Computed values

Q: What does DFT-PBEsol give for SrPtBr6 (space group R-3) (at the lattice parameters of SrNiBr6)?
A: The shear modulus (Hill average) is 11.63 GPa, the Young's modulus (Hill average) is 31.84 GPa, the elastic constant C11 is 61.53 GPa, the elastic constant C12 is 33.58 GPa and the elastic constant C13 is 30.79 GPa.

Q: What does DFT-r2SCAN give for Rh2Pt6Cu (space group C2/m)?
A: The volume is 14.6 Å³ per atom.

Q: What does DFT-r2SCAN give for Y4Ru3In (space group P4/mmm)?
A: The colour CIELAB (L*) is 73, the colour CIELAB (a*) is 5, the colour CIELAB (b*) is 3 and the colour CIELAB (C*) is 5.

Q: What does DFT-HSE06 give for K2Co3AcF12 (space group R-3)?
A: The sizes of the largest moments within atomic spheres (Co) is 2.86 μB.

Task: estimate the DFT-r2SCAN result for Ir2In3 (space group Immm).
Answer: colour CIELAB (L*) 71, colour CIELAB (a*) 5, colour CIELAB (b*) 9 and colour CIELAB (C*) 10

Task: estimate the PET-OMat-S (machine-learned potential) result for Re4S4Te3Se (space group R3m) (under biaxial strain of +0.5% in the (0001) plane).
Answer: lowest optical phonon at the zone centre (negative if imaginary) 96.44 cm⁻¹

Task: estimate the MS0 result for a neutral calcium-on-selenium antisite (next to 3 Ca, 2 Sr and 1 Y) in SrCa2YSe4 (space group P2/m) (32-atom host supercell).
Answer: density of states within about 0.4 eV of the Fermi level 0.386 states/eV per atom

Task: estimate the DFT-r2SCAN result for YAu6Ga2 (space group C2/m).
Answer: formation energy -0.36 eV per atom